{"compound": "Co4Hf3Zr", "space_group": "R-3m, rhombohedral", "method": "r²SCAN", "energy above hull [meV/atom]": 2, "cohesive energy [eV/atom]": 5.85, "states at Fermi level [per eV per atom]": 0.40, "unenhanced Sommerfeld coefficient [mJ/(mol K²)]": 7.52, "density [g/cm³]": 11.14, "formation energy with spin-orbit coupling [eV/atom]": -0.395}
{"compound": "As4NiPd3Ti2Zr", "space_group": "Pm, monoclinic", "method": "r²SCAN", "energy above hull [meV/atom]": 31, "cohesive energy [eV/atom]": 4.74, "states at Fermi level [per eV per atom]": 0.17, "unenhanced Sommerfeld coefficient [mJ/(mol K²)]": 4.5, "density [g/cm³]": 7.87}
{"compound": "CuNiSn4", "space_group": "P4/mmm, tetragonal", "method": "r²SCAN", "energy above hull [meV/atom]": 69, "cohesive energy [eV/atom]": 3.61, "states at Fermi level [per eV per atom]": 0.36, "unenhanced Sommerfeld coefficient [mJ/(mol K²)]": 5.10, "density [g/cm³]": 7.84, "formation energy with spin-orbit coupling [eV/atom]": -0.007}
{"compound": "a-Si19C50H31 (at.%, density 1.668 g/cm³)", "method": "r²SCAN+rVV10", "remark": "a learned potential made the glass", "vibrational entropy at 300 K [k_B per atom]": 1.117, "zero-point energy [meV/atom]": 177}
{"compound": "AlCr4Mn5", "space_group": "P4/mmm, tetragonal", "method": "r²SCAN", "energy above hull [meV/atom]": 34, "cohesive energy [eV/atom]": 3.41, "states at Fermi level [per eV per atom]": 0.61, "unenhanced Sommerfeld coefficient [mJ/(mol K²)]": 14.3, "density [g/cm³]": 5.96}
{"compound": "MgS2Zn", "space_group": "Pmn21, orthorhombic", "method": "r²SCAN", "isochoric heat capacity (50 K) [J/(mol K)]": 20.4, "isochoric heat capacity (100 K) [J/(mol K)]": 47.2, "isochoric heat capacity (200 K) [J/(mol K)]": 78.0, "isochoric heat capacity (298 K) [J/(mol K)]": 88.8, "isochoric heat capacity (600 K) [J/(mol K)]": 96.8, "isochoric heat capacity (1000 K) [J/(mol K)]": 98.8}
{"compound": "a-(SiO2)0.443(CaO)0.42(B2O3)0.136", "method": "r²SCAN+rVV10", "remark": "a learned potential made the glass", "vibrational entropy at 300 K [k_B per atom]": 1.94, "zero-point energy [meV/atom]": 96.1}
{"compound": "Pd3TeSe5", "space_group": "R3", "method": "PBEsol+DMFT", "electronic heat capacity coefficient γ [mJ/(mol K²)]": 9.153}
{"compound": "clinopyroxene CaMnO6Si2", "method": "r²SCAN+U", "isochoric heat capacity (50 K) [J/(mol K)]": 19, "isochoric heat capacity (100 K) [J/(mol K)]": 65, "isochoric heat capacity (200 K) [J/(mol K)]": 132, "isochoric heat capacity (298 K) [J/(mol K)]": 170, "isochoric heat capacity (600 K) [J/(mol K)]": 220, "isochoric heat capacity (1000 K) [J/(mol K)]": 238}
{"compound": "cubic BaF2", "space_group": "Fm-3m", "method": "r²SCAN", "isochoric heat capacity (50 K) [J/(mol K)]": 18.3, "isochoric heat capacity (100 K) [J/(mol K)]": 44.1, "isochoric heat capacity (200 K) [J/(mol K)]": 64.2, "isochoric heat capacity (298 K) [J/(mol K)]": 69.6, "isochoric heat capacity (600 K) [J/(mol K)]": 73.5, "isochoric heat capacity (1000 K) [J/(mol K)]": 74.4, "lab value": "heat capacity 72.2 J/(mol K) (298 K)"}
{"compound": "MgPt2Sb2Y", "space_group": "P-4m2, tetragonal", "method": "r²SCAN", "mean linear thermal expansion coefficient at 300 K [10⁻⁶/K]": 10.93, "mean Grüneisen parameter at 300 K": 1.934, "heat capacity at constant pressure at 300 K [J/(mol K)]": 147.66, "entropy at 298.15 K [J/(mol K)]": 231.36}
{"compound": "baddeleyite-type NNbO", "method": "PET-OMAD-S (machine-learned potential)", "lowest optical phonon at the zone centre (negative if imaginary) [cm⁻¹]": 167.3, "mean linear thermal expansion coefficient at 300 K [10⁻⁶/K]": 4.957, "mean Grüneisen parameter at 300 K": 1.345, "heat capacity at constant pressure at 300 K [J/(mol K)]": 54.15, "entropy at 298.15 K [J/(mol K)]": 45.21}